r2SCAN with HSE06 band edges run on Ag2O3 in Fdd2, no. 43, Ag(i) finished: transition level ε(1+/2+) measured from the VBM = 1.47 eV, transition level ε(1+/2+) measured down from the CBM = 0.28 eV
HSE06 run on Al4B6O15 in R3, no. 146, Mg(Al), position 3a, x/a = 0, y/b = 0, z/c = 0 (remark: further charges may be stable) finished: transition level ε(1-/0) measured from the VBM = 0.78 eV, transition level ε(1-/0) measured down from the CBM = 6.98 eV
HSE06 run on bixbyite In2O3 in Ia-3, no. 206, Al(In) finished: transition level ε(0/1+) measured from the VBM = 0.41 eV, transition level ε(0/1+) measured down from the CBM = 2.19 eV
r2SCAN with HSE06 band edges run on HP2-S2Si in P2_1/c, no. 14, P(Si), at (0.2, 0.13, 0.66) on a 4e lattice site finished: transition level ε(0/1+) measured from the VBM = 2.44 eV, transition level ε(0/1+) measured down from the CBM = 1.42 eV, transition level ε(1-/0) measured from the VBM = 2.60 eV, transition level ε(1-/0) measured down from the CBM = 1.26 eV
r2SCAN+rVV10 with HSE06 band edges run on Al3GaSb4 in P-43m, no. 215, O(Sb) (remark: further charges may be stable) finished: transition level ε(1-/1+) measured from the VBM = 0.60 eV, transition level ε(1-/1+) measured down from the CBM = 0.53 eV
r2SCAN with HSE06 band edges run on Ti(SeO3)2 in P21/c, V on Ti's site finished: transition level ε(0/1+) measured from the VBM = 1.94 eV, transition level ε(0/1+) measured down from the CBM = 2.09 eV, transition level ε(1-/0) measured from the VBM = 2.81 eV, transition level ε(1-/0) measured down from the CBM = 1.22 eV
r2SCAN with HSE06 band edges run on CdCu2S2Se2Sn in C2, no. 5, V(Sn) (remark: further charges may be stable) finished: transition level ε(1+/2+) measured from the VBM = 0.29 eV, transition level ε(1+/2+) measured down from the CBM = 0.57 eV, transition level ε(0/1+) measured from the VBM = 0.66 eV, transition level ε(0/1+) measured down from the CBM = 0.20 eV, transition level ε(2-/0) measured from the VBM = 0.70 eV, transition level ε(2-/0) measured down from the CBM = 0.16 eV
HSE06 run on HfO2 in Pca21, Mg on Hf's site next to Ta on Hf's site (remark: some electrons of Mg_Hf–Ta_Hf(-5) may be the host's own; Mg_Hf–Ta_Hf(-5) may not be converged) finished: transition level ε(5-/2-) measured from the VBM = 5.55 eV, transition level ε(5-/2-) measured down from the CBM = 0.54 eV
r2SCAN with HSE06 band edges run on Ba2C2F3O6Y in Pbcn, no. 60, H(i) finished: transition level ε(1-/1+) measured from the VBM = 3.75 eV, transition level ε(1-/1+) measured down from the CBM = 3.61 eV
r2SCAN run on c-Si, O(i)-Se(Si) associate finished: transition level ε(1+/2+) measured from the VBM = 0.28 eV, transition level ε(0/1+) measured from the VBM = 0.64 eV
r2SCAN+rVV10 with HSE06 band edges run on AgCdAlTe3 in Cm, Cd on Ag's site finished: transition level ε(0/1+) measured from the VBM = 1.30 eV, transition level ε(0/1+) measured down from the CBM = 0.02 eV
r2SCAN with HSE06 band edges run on FO2Sb in Cc, no. 9, F(i) (remark: further charges may be stable) finished: transition level ε(1-/1+) measured from the VBM = 1.84 eV, transition level ε(1-/1+) measured down from the CBM = 1.39 eV